[GGA-PBEsol] YScFe₂CGe₂ in Cm: volume of the unit cell = 207.2 Å³, number of atoms in the cell = 14
[PBE+D3(BJ)] SbInSeTe2 in R3m: volume of the unit cell (hexagonal axes) = 435.6 Å³, number of atoms in the cell = 15
[r²SCAN] LaBeSi in I4₁md: volume of the unit cell (12 atoms) = 244.9 Å³
[rev-vdW-DF2] W₂V₂S₅Te₃ in Pm: volume of the unit cell = 247.9 Å³, number of formula units Z = 1, volume per atom = 20.66 Å³
[r²SCAN+rVV10] NaLiTeO₃ in R3: volume of the unit cell (hexagonal axes, 18 atoms) = 326.5 Å³, volume per atom = 18.14 Å³
[GGA-PBEsol] In₂GaAlN₄ in Aem2 (remark: doubtful: it relaxed to a cell whose proportions differ from the given one's by over 8%): volume of the unit cell = 416.0 Å³, number of formula units Z = 4, volume per atom = 13.00 Å³
[PET-MAD-S 1.6 (machine-learned potential)] GaBNP in Pmn2₁: volume of the unit cell = 93.29 Å³, number of formula units Z = 2
[MACE-MPA-0 (machine-learned potential)] ScPb₂TaO₆ in Pmm2: volume of the unit cell = 142.4 Å³, number of atoms in the cell = 10, volume per atom = 14.24 Å³
[r²SCANh] BaHgO₂ in P3̄1m: volume of the unit cell = 256.6 Å³, number of atoms in the cell = 12
[GGA-PBEsol] cubic perovskite SrNbO₃ in Pm3̄m: volume of the unit cell (5 atoms) = 64.88 Å³
[r²SCAN] Li₂Cu₂O₃ in Immm: volume of the unit cell (Z = 2) = 150.6 Å³, volume per atom = 10.76 Å³
[GGA-PBEsol] Hf2VN3 in I4/mmm: volume of the unit cell = 127.7 Å³, number of atoms in the cell = 12
[r²SCAN] Ag₂CdSnSe₃S in Cm: volume of the unit cell (Z = 2) = 433.3 Å³
[LDA] MnS (manganese sulfide) in Fm3̄m (remark: not the ground state): volume of the unit cell = 112.4 Å³, number of formula units Z = 4, volume per atom = 14.05 Å³
[r²SCAN] Tb₇P₂S₆ in Fm3̄m: volume of the unit cell (Z = 4) = 1392 Å³
[GGA-PBEsol] CdZnS2 in I-42d: volume of the unit cell = 349.2 Å³, number of formula units Z = 4
[OFR2] Ca2TaNO3 in Cmcm: volume of the unit cell (Z = 4) = 379.0 Å³
[r²SCAN] CsCl-type rubidium chloride: volume of the unit cell (2 atoms) = 60.88 Å³
[r²SCAN+U] Ra2Cu2VF12 in P-1: volume of the unit cell (17 atoms) = 239.5 Å³
[r²SCAN] Pt₂CuAs in Fm3̄m: volume of the unit cell = 235.3 Å³, number of formula units Z = 4, volume per atom = 14.71 Å³
[MACE-MPA-0 (machine-learned potential)] Ga₃B₃As₄Sb₂ in P3m1: volume of the unit cell (Z = 1) = 241.5 Å³
[r²SCANh] LiGeSbTe₃ in P3m1: volume of the unit cell = 168.7 Å³, number of formula units Z = 1
[r²SCAN] ZrTi2Hf2N5 in R3m: volume of the unit cell (hexagonal axes) = 325.5 Å³, number of formula units Z = 3, volume per atom = 10.85 Å³
[GGA-PBEsol] KPbBr₃ (potassium lead tribromide) in Cmcm: volume of the unit cell (20 atoms) = 678.6 Å³
[GGA-PBEsol] LiLaSn2O6 in I-42m: volume of the unit cell (Z = 2) = 252.6 Å³
[PBE+D3] ZrO₂ (zirconia) in P4₂/nmc: volume of the unit cell = 67.74 Å³, number of atoms in the cell = 6
[rev-vdW-DF2] HfPd in P4/nmm: volume of the unit cell = 72.00 Å³, number of atoms in the cell = 4
[r²SCAN+rVV10] antiperovskite potassium auride oxide: volume of the unit cell = 138.8 Å³, number of formula units Z = 1
[mBEEF] MgK₂SiSe₄ in I4̄2m: volume of the unit cell = 507.7 Å³, number of formula units Z = 2
[r²SCAN] Sr₃Pt in P6₃22: volume of the unit cell = 339.8 Å³, number of formula units Z = 2, volume per atom = 42.48 Å³
[CHGNet 0.3.0 (machine-learned potential)] K2Li2MoO4 in C2/m: volume of the unit cell = 252.1 Å³, number of formula units Z = 2
[GGA-PBE] SrBiO₂Br in Cmcm: volume of the unit cell = 443.1 Å³, number of formula units Z = 4